## RbN₂H₆F (C2/c)
r2SCAN results
calculated E_g: 5.1 eV